Simulation summary

According to r²SCAN, CuPtLa2Si4 [Amm2] has an unscreened intraband plasma energy of 3.38 eV, an unscreened plasma energy (minimum over polarisation directions) of 3.13 eV, a lowest plasmon energy of 15.38 eV, a plasmonic FOM (−Re ε/Im ε) at 633 nm of 0.01, a fraction of incident sunlight absorbed by an opaque specimen of 44 % and a T_vis of a 10 nm film of 26 %.
According to r2SCAN+U, NbTi2Sr3O9 [P-3m1] has an unscreened intraband plasma energy of 2.95 eV, a lowest plasmon energy of 1.37 eV, a photon-energy span of the clear window above the plasmon of 2.69 eV, a fraction of incident sunlight absorbed by an opaque specimen of 70 %, a T_vis of a 10 nm film of 97 % and a spectral width of the hyperbolic regime of 0.00 eV.
According to r²SCAN, Ca3YIn4 [P4/mmm] has an unscreened intraband plasma energy of 4.98 eV, an unscreened plasma energy (minimum over polarisation directions) of 4.79 eV, a lowest plasmon energy of 11.66 eV, a plasmonic FOM (−Re ε/Im ε) at 633 nm of 0.23, a fraction of incident sunlight absorbed by an opaque specimen of 37 % and a T_vis of a 10 nm film of 24 %.
According to r²SCAN, Pt7ScGe2 [I4/mmm] has an unscreened intraband plasma energy of 4.07 eV, an unscreened plasma energy (minimum over polarisation directions) of 3.52 eV, a lowest plasmon energy of 19.41 eV, a fraction of incident sunlight absorbed by an opaque specimen of 42 %, a T_vis of a 10 nm film of 15 % and a spectral width of the hyperbolic regime of 0.00 eV.
According to r²SCAN, Ag2YLa3 [Pmc2_1] has an unscreened intraband plasma energy of 2.36 eV, an unscreened plasma energy (minimum over polarisation directions) of 1.91 eV, a lowest plasmon energy of 11.04 eV, a plasmonic FOM (−Re ε/Im ε) at 633 nm of 0.38, a fraction of incident sunlight absorbed by an opaque specimen of 39 % and a T_vis of a 10 nm film of 27 %.
At the r²SCAN level, Al3Pd2Ce [P6/mmm] shows an unscreened intraband plasma energy of 4.08 eV, a plasmonic FOM (−Re ε/Im ε) at 633 nm of 0.48, a fraction of incident sunlight absorbed by an opaque specimen of 41 %, a T_vis of a 10 nm film of 42 % and an average interband ε₂ between 800 and 2500 nm of 27.
At the r²SCAN level, La3IrGa3Ge2 [P-62m] shows an unscreened intraband plasma energy of 2.57 eV, an unscreened plasma energy (minimum over polarisation directions) of 2.28 eV, a lowest plasmon energy of 13.93 eV, a fraction of incident sunlight absorbed by an opaque specimen of 48 %, a T_vis of a 10 nm film of 18 % and a spectral width of the hyperbolic regime of 0.00 eV.
At the r²SCAN level, Sn6NiLu2 [Cmmm] shows an unscreened intraband plasma energy of 4.74 eV, an unscreened plasma energy (minimum over polarisation directions) of 2.99 eV, a lowest plasmon energy of 14.47 eV, a plasmonic FOM (−Re ε/Im ε) at 633 nm of 0.23, a fraction of incident sunlight absorbed by an opaque specimen of 36 % and a T_vis of a 10 nm film of 19 %.